Calculated properties

CaSnS2 (P4/nmm) (started as Pmn21) was studied in DFT (LDA), where its relative energy E$_{rel}$ (reference: P21/m structure) equals -0.01 meV per atom.